Computed values

Sr2H3B5O11 (C2) by r²SCAN => energy above hull 0.0 meV/atom, cohesive energy 5.98 eV/atom, density 3.27 g/cm³
GaSe on MoSe2 by r2SCAN+rVV10 with HSE06 band edges => electron barrier from the lower sheet into the upper 0.465 eV
NiTi3V2P6O24 (R3), at 300 kelvin by r2SCAN+U => frequency below which heat is carried in 100 nm grains (50%) 76 cm-1, frequency below which heat is carried in 100 nm grains (90%) 190 cm-1
MnCuBi2O6 (C2) by r2SCAN+U => electron density of states mass 2.3 m_e, effective density of conduction states at 300 K 8.6e+19 per cm³, distance to the next conduction band of its spin 1.49 eV, distance to the conduction bottom of the other spin 0.26 eV, hole mass 1.3 m_e, hole density of states mass 3.2 m_e
C9H8N4 (P21) by r2SCAN+rVV10 shifted to the HSE06 gap => refractive index at 589 nm (at 30° from c) 1.92, refractive index at 589 nm (along b) 2.35, refractive index at 589 nm (at 44° from a) 2.51
MnAg2Br5 (Cm) by r2SCAN+U+rVV10 => volume 27.9 Å³ per atom
Al5Ir6Mn (Cmmm), (100) face, outermost layer Al5Ir6Mn, subsurface Al5Ir6Mn by r²SCAN => moment within spheres of topmost atoms (Mn) 4.03 μB
GaNb10Ge (C2/m) by GGA-PBEsol => bulk modulus 181 GPa
Ga2In2Ba3Ge4 (P-3m1) by r²SCAN => plasma frequency 2.66 eV, rms Fermi velocity 5.03 ×10⁵ m/s, resistivity times mean free path 37.3 ×10⁻¹⁶ Ω m², lowest plasma frequency 1.48 eV, highest plasma frequency 3.08 eV, resistivity times mean free path along best axis 28.7 ×10⁻¹⁶ Ω m²
ZrSr2Se4 (Pbam) by r2SCAN+rVV10 => energy above hull 34 meV/atom, cohesive energy 4.96 eV/atom, density 4.91 g/cm³
BeCu2GeTe4 (I-4) by r2SCAN+rVV10 and r2SCAN (remark: signs depend on the cell's orientation) => piezoelectric strain coefficient (d14) 2.3 pC/N, piezoelectric strain coefficient (d15) -1.6 pC/N, piezoelectric strain coefficient (d31) -0.4 pC/N, piezoelectric strain coefficient (d36) 1.2 pC/N
Al2Se5 (I4/m), -0.5% (001) biaxial strain by r²SCAN => static dielectric constant 22.5
AuBe5-type Ni5Zr by r²SCAN => net magnetic moment 0.26 μB per atom
Sn4PbS5 (R-3m), [0001] axis strained uniaxially by +2.4% by HSE06 => calculated band gap 0.00 eV
Fm-3m LiF(100) on P63/mmc MgMoN2(10-14), fit 2 by r2SCAN+rVV10 => work of separation 1.20 J/m², shortest distance across 2.03 Å, interface dipole -1.21 eV
Bi3AsS6 (P21/m) by HSE06 + SOC => undoped Seebeck coefficient (best conducting, 600 K) -639 μV/K, undoped Seebeck coefficient (best conducting, 900 K) -431 μV/K, undoped Seebeck coefficient (second, 600 K) -338 μV/K, undoped Seebeck coefficient (second, 900 K) -220 μV/K
FeNi2Ge (P4/mmm) by r²SCAN => interband ε2 (0.5 eV) 58, interband ε2 (0.75 eV) 54, interband ε2 (1 eV) 53, interband ε2 (1.25 eV) 45, interband ε2 (1.5 eV) 44, interband ε2 (2 eV) 36
Ni3Fe (C2/m), (001) face, outermost layer half a layer of Ni, subsurface Ni and Fe by r²SCAN => moment within spheres of topmost atoms (Ni) 0.86 μB, moment within spheres of topmost atoms (Fe) 3.05 μB
Al4Pt4Ba3 (Cmcm) by r²SCAN (remark: without LO-TO splitting) => highest zone-center phonon frequency 345 cm⁻¹
Na4H3Cl (R-3m) by r²SCAN => nearest neighbours (Na–H) 2.48 Å, nearest neighbours (Na–Cl) 2.71 Å
amorphous Si0.57B0.43O1.78 by r2SCAN with HSE06's shift (remark: a learned potential made the glass) => calculated Tauc gap 8.272 eV, refractive index at 633 nm 1.463
kagome Sn2Fe3, neutral iron vacancy defect (Vac_Fe), iron-rich environment by r²SCAN => unrelaxed formation energy 0.91 eV, change of net moment -1.6 μB
GeSiO4 (Cmmm), +2% biaxial strain in the (001) plane by r²SCAN => lattice constant a 6.168 Å, lattice constant b 6.235 Å, lattice constant c 2.747 Å, density 5.178 g/cm³, mean distance to the nearest neighbour 1.817 Å, shortest distance from Ge to its first shell of neighbours 1.853 Å
Pt0.762Ti0.238Se2 (P-3m1), random alloy by r2SCAN+rVV10 => mean nearest neighbour distances (Pt–Se) 2.51 Å, mean nearest neighbour distances (Ti–Se) 2.58 Å